Task: estimate the r2SCAN+rVV10 result for CaSSeSr in R3m, No. 160 (600 K).
Answer: lattice contribution to the thermal conductivity along a within one grain of size 100 nm 2.8 W/(m K), κL along b in a single 100 nm grain 2.8 W/(m K) and lattice contribution to the thermal conductivity along c within one grain of size 100 nm 2.4 W/(m K)